| Compound | Space group | Method | Remark | Result |
|---|---|---|---|---|
| LaI | P6$_3$/mmc | r²SCAN+rVV10 | - | 5d orbital population per La atom (occupied states) 2.5; centroid of the occupied La 5d PDOS (E$_F$ = 0) -2.16 eV; centroid of the occupied La 4f PDOS (E$_F$ = 0) -2.19 eV; 5p orbital population per I atom (occupied states) 5.0; centroid of the occupied I 5p PDOS (E$_F$ = 0) -5.28 eV |
| LaZnSn | P63/mmc | r²SCAN + spin-orbit coupling | The undoped crystal's own electrons and holes change the coefficient by 10 μV/K or more up to 10²⁰ per cm³ at 300 K, up to 10²¹ at 600 K and up to 10²¹ at 900 K, and the second set's often at heavier doping and lower temperature too. Those values, of which some even have their sign reversed, hang on the overlap, and on giving electrons and holes the same relaxation time. r2SCAN can close a real gap. HSE06 gives these bands no gap | intrinsic S at 300 K -23 μV/K; intrinsic S at 600 K -38 μV/K; intrinsic S at 900 K -43 μV/K |
| BaPdSc$_2$O$_6$ | P2$_1$/c | r²SCAN+rVV10 | - | atomic volume 13.6 Å^3/atom |
| InSbSe | Pm | r²SCAN+rVV10 and r²SCAN | signs depend on the cell's orientation | piezoelectric matrix element d$_{31}$ (strain-charge form) -1.8 pC/N; piezoelectric matrix element d$_{32}$ (strain-charge form) 0.3 pC/N; piezoelectric matrix element d$_{33}$ (strain-charge form) -8.9 pC/N; piezoelectric matrix element d$_{35}$ (strain-charge form) -4.8 pC/N |
| 1111-type CaFeAsF | - | r²SCAN | - | m*$_{DOS}$ (electrons) 6.6 mₑ; conduction band effective density of states N$_c$ at 300 K 4.2e+20 cm⁻³; energy offset of the next same-spin conduction band 0.00 eV; hole effective mass 0.72 mₑ; hole DOS effective mass 1.7 mₑ; valence band effective density of states N$_v$ at 300 K 5.7e+19 cm⁻³ |
| Hf$_5$TiRh$_4$ | P4/mmm | r²SCAN | - | absolute local spin moment on Ti including SOC 1.29 Bohr magnetons |
| LaRhGe$_3$ | I4mm | r²SCAN | - | shear modulus G 51.1 GPa; Young's modulus 132 GPa; Poisson's ratio (μ) 0.29; calculated density 7.69 g/cc; incompressibility K 105 GPa; universal elastic anisotropy (A$_U$) 0.03 |
| MgCrTi(PO$_4$)$_3$ | R3c | r²SCAN+U shifted to the HSE06 gap | - | ordinary refractive index at 589 nm 1.79; refractive index n in the crystallographic c direction at λ = 589 nm 1.81 |
| Ba$_2$PdCu$_3$Sn$_4$ | P-4m2 | r²SCAN | - | ρλ along the worst axis 45.1 ×10⁻¹⁶ Ω m² |
| Hg3SSe2 | Cc | HSE06 | - | atomic volume 28.3 Å^3/atom |
| Ba$_6$AsP$_2$Cl$_3$ | C2/m | r²SCAN+rVV10 | - | energy above the convex hull 0.0 meV per atom; cohesive energy 4.30 eV atom⁻¹; calculated density 4.20 g/cc |
| NaSb3O4Cl2 | Amm2 | r²SCAN | - | hole effective mass along the b axis 0.72 mₑ; m*$_h$,a 1.3 mₑ; hole effective mass along c 3.1 mₑ |